First-principles data

HSE06, on the structure from r²SCAN predicts that Hg2Nb2O6Se (Fd-3m) has an electronic permittivity in HSE06 of 6.32.
HSE06, on the structure from r²SCAN gives TlPaO$_{3}$ (Pm$\bar{3}$m, #221) an electronic permittivity in HSE06 of 5.13.